* In2ZrN2S2 (P-6m2): GGA-PBE conventional cell volume (Z = 1) 127.1 Å³
* AlNbF8 (Amm2): rev-vdW-DF2 (remark: doubtful: two programs disagree under rev-vdW-DF2) volume of the conventional unit cell 271.2 Å³, number of atoms in the cell 20, volume per atom 13.56 Å³